Computed values

Within vdW-DF-cx, Zr5In2Sn in No. 139 is found to have a density of electronic states g(E) within roughly 0.2 eV on either side of the Fermi level of 0.896 states/eV per atom.